DFT results

WSi₂/InAlP₂(001) Schottky junction | r²SCAN | γ_int 2.02 J m-2